Calculated properties

formula; space group; theory; Curie transition temperature [K]; mean-field ordering temperature [K]; TCW [K]; spin-wave bandwidth [meV]; measured
KTl2V3F12; R-3m; r²SCAN+U; 4.7; 11; 11; 4.4; -
cubic Ba₂MnO₆Re; Fm3̄m; r2SCAN; 240; 289; 289; 46; Curie temperature = 105 K (B-site ordered perovskite)